DFT results

Sn2Ac2O7 (Fd-3m) / r2SCAN meta-GGA / shear modulus: 76.7 GPa / Young's modulus: 199 GPa / Poisson ratio: 0.30 / density: 8.18 g/cm³ / hydrostatic bulk modulus: 163 GPa / universal anisotropy index: 0.09
SnRu3Sc2 (Cmmm) / r2SCAN meta-GGA / shear modulus: 78.7 GPa / Young's modulus: 205 GPa / Poisson ratio: 0.30 / density: 8.71 g/cm³ / hydrostatic bulk modulus: 170 GPa / universal anisotropy index: 0.10
CuCrV4O12 (C2) / r2SCAN+U / shear modulus: 33.8 GPa / Young's modulus: 88.0 GPa / Poisson ratio: 0.30 / density: 3.61 g/cm³ / hydrostatic bulk modulus: 73.4 GPa / universal anisotropy index: 0.23
Mn3P4 (C2/m) / r2SCAN meta-GGA / shear modulus: 93.6 GPa / Young's modulus: 210 GPa / Poisson ratio: 0.12 / density: 5.03 g/cm³ / hydrostatic bulk modulus: 88.5 GPa / universal anisotropy index: 0.82
CuRhSc2 (Pmma) / r2SCAN meta-GGA / shear modulus: 50.3 GPa / Young's modulus: 132 GPa / Poisson ratio: 0.31 / density: 6.34 g/cm³ / hydrostatic bulk modulus: 118 GPa / universal anisotropy index: 0.03
SrInIrO6 (P-31c) / r2SCAN meta-GGA / shear modulus: 34.9 GPa / Young's modulus: 92.5 GPa / Poisson ratio: 0.32 / density: 6.17 g/cm³ / hydrostatic bulk modulus: 75.3 GPa / universal anisotropy index: 1.3
AlMnCrB2 (Amm2) / r2SCAN meta-GGA / shear modulus: 166 GPa / Young's modulus: 379 GPa / Poisson ratio: 0.14 / density: 5.50 g/cm³ / hydrostatic bulk modulus: 175 GPa / universal anisotropy index: 0.11
AlGa6Y2 (P-3m1) / r2SCAN meta-GGA / shear modulus: 33.8 GPa / Young's modulus: 89.2 GPa / Poisson ratio: 0.32 / density: 6.11 g/cm³ / hydrostatic bulk modulus: 81.1 GPa / universal anisotropy index: 1.8
La6GeBi2Te3 (C2/m) / r2SCAN+rVV10 / shear modulus: 31.7 GPa / Young's modulus: 80.2 GPa / Poisson ratio: 0.26 / density: 6.90 g/cm³ / hydrostatic bulk modulus: 56.9 GPa / universal anisotropy index: 1.8
Ti2O3 (titanium(III) oxide) (C2/c) / r2SCAN+U / shear modulus: 72 GPa / Young's modulus: 191 GPa [experimental value: Ti2O3 (α-Al2O3 type, R-3c): shear modulus 93.92 GPa (300 K, Hill average of single-crystal constants, ultrasonic pulse)]
Ti3HfAs2 (I4mm) / r2SCAN meta-GGA / shear modulus: 71 GPa / Young's modulus: 184 GPa
TiTeS (R-3m) / r2SCAN+rVV10 / shear modulus: 19.6 GPa / Young's modulus: 48.9 GPa / Poisson ratio: 0.25 / density: 4.84 g/cm³ / hydrostatic bulk modulus: 28.1 GPa / universal anisotropy index: 3.0